First-principles data

| compound | space group | case | theory | cubic force at classical thermal amplitudes (% of harmonic) | percent of heat-carrying phonon scattering due to four-phonon processes | wave-like tunneling share of κL in percent |
|---|---|---|---|---|---|---|
| CaFeO2 | P-421m | at 600 K | r²SCAN+U | 25 | 11 | 15 |
| La₂MgNiO₆ | #148 | at 600 kelvin | r²SCAN+U | 19 | 23 | 32 |